DFT results

r2SCAN+rVV10 predicts that RuRhSb2 (space group P21) has a net magnetic moment per formula unit of 0.00 μB. r2SCAN predicts that NaUO3 (space group Im-3, cubic) has a total spin moment per formula unit of 0.00 μB.